Simulation summary

| formula | symmetry | theory | result |
|---|---|---|---|
| Ca2La2PdPt2 | C2/m | r2SCAN | zz component of the Ca electric-field-gradient tensor in its principal axis system -3.05 ×10²¹ V/m²; Ca quadrupolar asymmetry parameter ηQ 0.25; magnitude of the Ca quadrupole coupling constant 3.01 MHz; highest NQR transition frequency for Ca 0.641 MHz; zz component of the La electric-field-gradient tensor in its principal axis system 4.79 ×10²¹ V/m²; La quadrupolar asymmetry parameter ηQ 0.36 |
| ordered K1.5Na0.5AgH3 | P-3m1 | r2SCAN | zz component of the Na electric-field-gradient tensor in its principal axis system -0.32 ×10²¹ V/m²; Na quadrupolar asymmetry parameter ηQ 0.00; magnitude of the Na quadrupole coupling constant 0.812 MHz; highest NQR transition frequency for Na 0.406 MHz; zz component of the Ag electric-field-gradient tensor in its principal axis system 37.0 ×10²¹ V/m²; Ag quadrupolar asymmetry parameter ηQ 0.00 |
| Ba4CdIn | P4/mmm | r2SCAN | zz component of the In electric-field-gradient tensor in its principal axis system -5.43 ×10²¹ V/m²; In quadrupolar asymmetry parameter ηQ 0.00; magnitude of the In quadrupole coupling constant 101 MHz; highest NQR transition frequency for In 16.9 MHz |
| AcCrO4Br | C2/m | r2SCAN | zz component of the Cr electric-field-gradient tensor in its principal axis system 3.08 ×10²¹ V/m²; Cr quadrupolar asymmetry parameter ηQ 0.23; magnitude of the Cr quadrupole coupling constant 11.2 MHz; highest NQR transition frequency for Cr 5.64 MHz; zz component of the Ac electric-field-gradient tensor in its principal axis system 2.52 ×10²¹ V/m²; Ac quadrupolar asymmetry parameter ηQ 0.34 |
| CaCoIrB2 | I-4m2 | r2SCAN | zz component of the B electric-field-gradient tensor in its principal axis system 1.33 ×10²¹ V/m²; B quadrupolar asymmetry parameter ηQ 0.41; magnitude of the B quadrupole coupling constant 1.31 MHz; highest NQR transition frequency for B 0.671 MHz |
| K2CeAg2Se4 | C2/m | r2SCAN+rVV10 | zz component of the K electric-field-gradient tensor in its principal axis system -0.53 ×10²¹ V/m²; K quadrupolar asymmetry parameter ηQ 0.13; magnitude of the K quadrupole coupling constant 0.773 MHz; highest NQR transition frequency for K 0.387 MHz; zz component of the Ag electric-field-gradient tensor in its principal axis system 1.09 ×10²¹ V/m²; Ag quadrupolar asymmetry parameter ηQ 0.87 |
| SrCoAsO6 | P312 | r2SCAN+U | zz component of the Sr electric-field-gradient tensor in its principal axis system -6.72 ×10²¹ V/m²; Sr quadrupolar asymmetry parameter ηQ 0.00; magnitude of the Sr quadrupole coupling constant 49.5 MHz; highest NQR transition frequency for Sr 8.26 MHz; zz component of the Co electric-field-gradient tensor in its principal axis system -15.3 ×10²¹ V/m²; Co quadrupolar asymmetry parameter ηQ 0.02 |
| HfMn4Ga | F-43m | r2SCAN | zz component of the Hf electric-field-gradient tensor in its principal axis system -5.76 ×10²¹ V/m²; Hf quadrupolar asymmetry parameter ηQ 0.00; magnitude of the Hf quadrupole coupling constant 469 MHz; highest NQR transition frequency for Hf 101 MHz; zz component of the Mn electric-field-gradient tensor in its principal axis system -4.61 ×10²¹ V/m²; Mn quadrupolar asymmetry parameter ηQ 0.60 |